Simulation summary

r2SCAN+D4, harmonic, at constant volume predicts that Li$_4$SeBr$_2$ (R3m, rhombohedral) has a harmonic heat capacity at 298 K by r2SCAN of 156.1 J/(mol K). PET-OMAD, quasi-harmonic to first order, at constant pressure (on a structure that the potential relaxed and DFT didn't) gives SrHgPb (P63mc) a heat capacity at constant pressure at 300 K by a learned potential of 77.7 J/(mol K). PET-OMAD-S (machine-learned potential) predicts that NbP (I41md) has a lowest optical phonon at the zone centre (negative if imaginary) of 170.0 cm⁻¹, a mean linear thermal expansion coefficient at 300 K of 6.833 10⁻⁶/K, a mean Grüneisen parameter at 300 K of 1.555, a heat capacity at constant pressure at 300 K of 43.70 J/(mol K) and an entropy at 298.15 K of 45.30 J/(mol K). PET-OMAD-S (machine-learned potential) predicts that L21 InAu$_2$Zr has a lowest optical phonon at the zone centre (negative if imaginary) of 82.63 cm⁻¹, a mean linear thermal expansion coefficient at 300 K of 14.26 10⁻⁶/K, a mean Grüneisen parameter at 300 K of 2.570, a heat capacity at constant pressure at 300 K of 100.88 J/(mol K) and an entropy at 298.15 K of 191.08 J/(mol K).